{"formula": "Ti3Mo13", "sg": "C2/m", "xc": "r2SCAN+rVV10", "width of the hyperbolic range of photon energy [eV]": 0.00, "chroma C*": 1, "lightness L*": 82, "redness a*": 0.00, "yellowness b*": 1, "least plasma energy over polarisations [eV]": 4.86}